Computed values

1. P4/nmm thorium oxyselenide (001)/P3̄m1 lanthanum oxysulfide (0001) heterojunction, coincidence cell 2: r2SCAN+rVV10 with HSE06 band edges barrier height for holes going from ThOSe to La₂O₂S -0.433 eV, barrier height for electrons going from La₂O₂S to ThOSe -3.21 eV
2. P-3m1 SrMg2As2(10-11) on F-43m BN(110): r2SCAN+rVV10 with HSE06 band edges barrier height for holes going from SrMg₂As₂ to BN 3.28 eV, barrier height for electrons going from BN to SrMg₂As₂ -0.65 eV
3. P21/c ZrO2(110) on P63/m PrBr3(11-20): r2SCAN+rVV10 with HSE06 band edges (remark: 4f levels left out) barrier height for holes going from ZrO₂ to PrBr₃ 1.04 eV, barrier height for electrons going from PrBr₃ to ZrO₂ 1.93 eV
4. C2/c Nb2O5(111) on P21/c La2SiO5(100): r2SCAN+rVV10 with HSE06 band edges barrier height for holes going from Nb₂O₅ to La₂SiO₅ -0.707 eV, barrier height for electrons going from La₂SiO₅ to Nb₂O₅ -2.84 eV
5. P4₂/mnm magnesium fluoride (100)/Fd3̄m lanthanum zirconate (110) heterojunction: r2SCAN+rVV10 with HSE06 band edges barrier height for holes going from MgF₂ to La₂Zr₂O₇ -3.78 eV, barrier height for electrons going from La₂Zr₂O₇ to MgF₂ 0.303 eV
6. I4/mmm Ba4As2O(001) on P63mc AlN(11-20): r2SCAN+rVV10 with HSE06 band edges barrier height for holes going from Ba₄As₂O to AlN 2.82 eV, barrier height for electrons going from AlN to Ba₄As₂O -1.69 eV
7. Pca2₁ zirconia(110)/F4̄3m NbRuSb(110) heterojunction: r2SCAN+rVV10 with HSE06 band edges barrier height for holes going from ZrO₂ to NbRuSb -3.76 eV, barrier height for electrons going from NbRuSb to ZrO₂ 0.75 eV
8. P3₁21 tellurium(101̄0)/C2/m indium germanate (110) heterojunction: r2SCAN+rVV10 with HSE06 band edges barrier height for holes going from Te to In₂Ge₂O₇ 3.71 eV, barrier height for electrons going from In₂Ge₂O₇ to Te 0.245 eV